monoclinic SnNiNa2O4 [P2/m, #10] / r2SCAN / conventional cell volume (Z = 1) 89.52 Å³
rhombohedral CuZrF6 (copper(II) hexafluorozirconate) [R-3, #148] / rev-vdW-DF2 / conventional cell volume (hexagonal axes, 24 atoms) 332.0 Å³
rhombohedral Ga9Ca2Sr [R-3m, #166] / PET-OMat-S (machine-learned potential) / conventional cell volume (hexagonal axes, Z = 3) 776.3 Å³
hexagonal AgCsTe [P-6m2, #187] / PBEsol / conventional cell volume 108.2 Å³ / number of atoms in the cell 3
Tl2FeCrF7 [Imma] / PBE+U / conventional cell volume (44 atoms) 730.4 Å³
monoclinic Cd2Ag3CuSi2Te8 [C2, #5] / r2SCAN / conventional cell volume 979.0 Å³ / number of formula units Z 2
MgZnGa4O8 [F-43m] / SevenNet-l3i5 (machine-learned potential) / conventional cell volume (56 atoms) 604.8 Å³
tetragonal CrZrN [P4/nmm, #129] / r2SCAN / conventional cell volume (Z = 2) 72.87 Å³
tetragonal Rh8Fe [I4/mmm, #139] / r2SCAN / conventional cell volume 244.8 Å³ / number of atoms in the cell 18
tetragonal Y2TeSe [P4mm, #99] / PET-OMAD-S (machine-learned potential) (remark: doubtful) / conventional cell volume (4 atoms) 102.9 Å³
monoclinic CrS (chromium(II) sulfide) [C2/c, #15] / r2SCAN / conventional cell volume 133.8 Å³ / number of atoms in the cell 8
Ti4B2C2O [P-3m1] / r2SCAN / conventional cell volume 85.95 Å³ / number of atoms in the cell 9 / volume per atom 9.550 Å³